Computed values

[r²SCAN+rVV10] ThCrS3 (Pnma): unit cell volume = 410.0 Å³, number of formula units Z = 4
[SevenNet-0 (machine-learned potential)] LuAlF6 (Fm-3m): unit cell volume = 491.5 Å³, number of formula units Z = 4
[rev-vdW-DF2] Ti3HBr5 (Cm): unit cell volume = 383.0 Å³, number of atoms in the cell = 18
[r²SCAN+D4] corundum-type Ta2Mg4O9 (P-3c1): unit cell volume (Z = 2) = 320.7 Å³, volume per atom = 10.69 Å³
[PBEsol] 2H-SiGe: unit cell volume = 84.91 Å³, number of formula units Z = 2, volume per atom = 21.23 Å³
[MACE-MPA-0 (machine-learned potential)] Ta3SbO10 (Pm) (remark: doubtful): unit cell volume (14 atoms) = 199.3 Å³, volume per atom = 14.24 Å³
[r²SCAN+rVV10] Nb2Ba3O8 (R-3): unit cell volume (hexagonal axes, 39 atoms) = 668.8 Å³
[r²SCAN+rVV10] In2PbS4 (Pnma): unit cell volume = 621.6 Å³, number of formula units Z = 4, volume per atom = 22.20 Å³
[r²SCAN+rVV10] ScHf2Sb (I-4): unit cell volume (32 atoms) = 717.4 Å³
[r²SCAN] Sr2Rh3 (R-3m): unit cell volume (hexagonal axes) = 345.9 Å³, number of formula units Z = 3
[r²SCAN] PON (Pmmn): unit cell volume (Z = 2) = 65.34 Å³
[r²SCAN] PNi2GaO6 (R3): unit cell volume (hexagonal axes, 30 atoms) = 268.5 Å³
[vdW-DF3-opt2] PdSeS (P2_1/c): unit cell volume = 243.4 Å³, number of formula units Z = 4
[PBEsol] ordered Ta0.5Nb0.5Pd3 (P-6m2): unit cell volume = 119.8 Å³, number of atoms in the cell = 8, volume per atom = 14.98 Å³
[r²SCAN] Sn2Au7Cs4 (R-3m): unit cell volume (hexagonal axes) = 1231 Å³, number of formula units Z = 3, volume per atom = 31.57 Å³
[r²SCAN] Au3AgO4 (P1): unit cell volume = 251.7 Å³, number of formula units Z = 2
[r²SCAN] Sn2InAu2Si3 (P-3m1): unit cell volume = 1804 Å³, number of atoms in the cell = 80, volume per atom = 22.55 Å³
[MACE-MPA-0 (machine-learned potential)] PtNb2 (P4/nmm): unit cell volume = 103.5 Å³, number of formula units Z = 2
[optB88-vdW] In (Cmce): unit cell volume = 243.0 Å³, number of atoms in the cell = 8
[PET-MAD-S 1.6 (machine-learned potential)] VTl3Se4 (I-43m): unit cell volume (16 atoms) = 481.5 Å³
[rMS-RPBEl] Sn2CuPd2Au (P3m1): unit cell volume = 101.1 Å³, number of formula units Z = 1, volume per atom = 16.86 Å³
[r²SCAN+rVV10] SnPb (P4/mmm): unit cell volume (2 atoms) = 60.92 Å³, volume per atom = 30.46 Å³
[HSE06] InNiO3 (R3): unit cell volume (hexagonal axes) = 317.1 Å³, number of formula units Z = 6
[r²SCAN+rVV10] CdNbIr2 (P4/mmm): unit cell volume = 64.97 Å³, number of formula units Z = 1